Task: estimate the DFT (PBEsol) result for In4NAsP2 [P3m1].
Answer: enthalpy of formation -0.02 eV per atom

Q: What does DFT (r2SCAN) give for MgMn2CSb [P4/mmm] (remark: not an altermagnet)?
A: The current spin polarization along the optimal direction is 0.00 %, the max. AM spin splitting is 0.00 eV and the mean altermagnetic band splitting is 0.000 eV.

Q: What does r2SCAN+rVV10 give for C8H8O6Zn [C2/c]?
A: The mh* along b is 4.3 mₑ, the hole effective mass at 5 degrees from the crystallographic a direction is 25 mₑ and the hole eff. mass (5° from ab-plane normal) is 44 mₑ.

Task: estimate the DFT (r2SCAN) result for LiFePt6 [Fm-3m].
Answer: mean atoms-in-molecules (AIM) basin volume for Li 3.0 Å³, mean atoms-in-molecules (AIM) basin volume for Fe 9.4 Å³ and mean atoms-in-molecules (AIM) basin volume for Pt 17.2 Å³

Q: What does PET-MAD-S 1.6 (machine-learned potential) give for Ga2AlSb2As [C222_1]?
A: The enthalpy of formation is -0.32 eV per atom.

Q: What does DFT (r2SCAN) give for SrAg3Ga [I4mm]?
A: The enthalpy of formation is -0.23 eV per atom.

Task: estimate the r2SCAN+rVV10 result for Ca(N2H4)2(BH4)2 [C2/m].
Answer: cv at 298 K 1.68 kJ/(kg K)

Q: What does DFT (r2SCAN) give for BaSn(AsO4)2 [P-3]?
A: The effective mass of electrons is 0.48 mₑ.

Q: What does hybrid DFT (HSE06) give for Ag8In4B4PSe15 [P1]?
A: The calculated width of the largest electronic gap close to EF is 1.180 eV and the calculated ε(lowest unoccupied) − ε(highest occupied) is 0.000 eV.

Q: What does DFT (r2SCAN) give for Ba8Ni6N7 [C2/c]?
A: The enthalpy of formation is -0.59 eV per atom.

Q: What does DFT (LDA) give for Si2S3Se [P-1] (P-1 chemical order, 0% hetero-pairs) (remark: doubtful: it includes the strain energy of another functional's geometry)?
A: The enthalpy of formation is -0.62 eV per atom.

Q: What does r2SCAN with HSE06 band edges give for Li at the Zn position in wurtzite-kesterite copper zinc silicon sulfide (Δμ at the growth limit of lowest defect ΔHf)?
A: The formation energy (EF = Eg/2) is -0.38 eV.

Task: estimate the r2SCAN with HSE06 band edges result for an O vacancy in Y3ONS2 [C2/m] (remark: further charges may be stable).
Answer: (2+/+) level relative to the valence band maximum 1.97 eV, (2+/+) level's depth below the conduction band minimum 1.27 eV, (+/0) level relative to the valence band maximum 2.74 eV and (+/0) level's depth below the conduction band minimum 0.50 eV

Task: estimate the r2SCAN+rVV10 with HSE06 band edges result for the 2D heterostructure HgI2/SnS (remark: this method failed a lab check: barrier for holes).
Answer: valence band offset Ev(SnS) − Ev(HgI2) 1.304 eV

Q: What does r2SCAN with HSE06 band edges give for largely disordered MoTl on amorphous ZrO2 with 2 O/nm² between them (remark: a learned potential made the glass; doubtful)?
A: The ΦBp is 3.571 eV.

Task: estimate the DFT (r2SCAN) result for Sr2Cu4Ge3Sb [P-4m2].
Answer: imaginary part of the interband dielectric function at 0.5 eV 106, imaginary part of the interband dielectric function at 0.75 eV 44, imaginary part of the interband dielectric function at 1 eV 27, imaginary part of the interband dielectric function at 1.25 eV 16, imaginary part of the interband dielectric function at 1.5 eV 13 and imaginary part of the interband dielectric function at 2 eV 8.3

Q: What does r2SCAN+rVV10 give for In7SnBi2 [P-1]?
A: The principal component of the electric field gradient at the tin site is -6.46 ×10²¹ V/m², the asymmetry parameter of the electric field gradient at Sn is 0.74, the principal component of the electric field gradient at the bismuth site is -24.3 ×10²¹ V/m², the asymmetry parameter of the electric field gradient at Bi is 0.58, the Bi quadrupolar coupling constant CQ (absolute value) is 247 MHz and the maximum bismuth nuclear quadrupole resonance (NQR) frequency is 40.1 MHz.

Task: estimate the DFT (LDA) result for MgLa [P4/nmm] (remark: doubtful).
Answer: mean carrier speed at the Fermi energy 3.710 10⁵ m/s

Task: estimate the r2SCAN + spin-orbit coupling result for positive charge carriers (holes) in Mg2Cd2TeSe3 [C2].
Answer: (PF/τ)_max (300 K) 8.4 ×10¹⁰ W/(m K² s), (PF/τ)_max (600 K) 25 ×10¹⁰ W/(m K² s) and (PF/τ)_max (900 K) 38 ×10¹⁰ W/(m K² s)

Task: estimate the DFT (r2SCAN) result for ScSnO2 [R-3m].
Answer: enthalpy of formation -2.65 eV per atom

Q: What does DFT (r2SCAN) give for NbFeNi [Imma]?
A: The DOS at the Fermi level is 1.27 per eV per atom.

Task: estimate the DFT (r2SCAN) result for K2ZnGeTe4 [I-42m].
Answer: volume per atom 32.5 Å³/atom

Q: What does r2SCAN+rVV10 give for the TaC(110) (rock salt structure)/Na(110) interface?
A: The ideal work of separation (W_sep) is 1.92 J/m^2, the metal–substrate work of adhesion Wa (not exceeding 2σ_metal) is 0.53 J/m^2, the Young contact angle θY is 0 deg and the interfacial separation is 2.03 Å.

Task: estimate the r2SCAN+U+rVV10 result for NaTl3Mn2Br9 [P-3m1].
Answer: Drude plasma energy ħΩ_p 0.88 eV, r.m.s. Fermi speed 2.83 ×10⁵ m/s, product of resistivity and mean free path 183 ×10⁻¹⁶ Ω m², min. plasma freq. 0.59 eV, largest principal plasma frequency 1.00 eV and resistivity–mean free path product along the best axis 147 ×10⁻¹⁶ Ω m²

Task: estimate the DFT (r2SCAN) result for CsLiY2O4 [Cmcm].
Answer: electron effective mass along a 0.37 mₑ, electron effective mass along [010] 1.0 mₑ and conduction-band effective mass along c 1.4 mₑ

Q: What does r2SCAN+U give for MnCr2SbO8 [Cmmm]?
A: The occupation n_5p per Sb atom is 1.0, the antimony 5p band centre (filled states only, Fermi level at zero) is -5.90 eV, the occupation n_2p per O atom is 5.0 and the oxygen 2p band centre (filled states only, Fermi level at zero) is -3.79 eV.

Task: estimate the DFT (PBEsol) result for CsAuMgTe2 [Cmme].
Answer: compression modulus 18 GPa

Task: estimate the DFT (r2SCAN) result for TbMo6Se8 Chevrel phase.
Answer: Drude plasma energy ħΩ_p 1.24 eV, r.m.s. Fermi speed 1.51 ×10⁵ m/s, product of resistivity and mean free path 51.7 ×10⁻¹⁶ Ω m², min. plasma freq. 0.86 eV, largest principal plasma frequency 1.77 eV and resistivity–mean free path product along the best axis 25.8 ×10⁻¹⁶ Ω m²

Q: What does r2SCAN+rVV10 give for Th5GeSe4 [Immm]?
A: The reflectivity for light of wavelength 450 nm is 27 %, the reflectivity for light of wavelength 550 nm is 35 %, the reflectivity for light of wavelength 633 nm is 56 % and the reflectivity for light of wavelength 650 nm is 58 %.

Task: estimate the DFT (r2SCAN) result for Y2Cu2O2SeS [P4mm].
Answer: first moment of the normalized yttrium partial phonon density of states 177 cm^-1, first moment of the normalized copper partial phonon density of states 92 cm^-1, first moment of the normalized oxygen partial phonon density of states 442 cm^-1, first moment of the normalized selenium partial phonon density of states 136 cm^-1 and first moment of the normalized sulfur partial phonon density of states 229 cm^-1

Task: estimate the r2SCAN+rVV10 result for Ba2As2Se5 [Ima2].
Answer: mean atoms-in-molecules (AIM) basin volume for Ba 29.5 Å³, mean atoms-in-molecules (AIM) basin volume for As 22.7 Å³ and mean atoms-in-molecules (AIM) basin volume for Se 34.5 Å³

Q: What does r2SCAN+rVV10 give for C7H7NO6Zn [C2/c]?
A: The valence-band hole effective mass at an angle of 13° to c is 3.7 mₑ, the mh* along b is 3.9 mₑ and the mh at 13° to the (100) plane normal is 16 mₑ.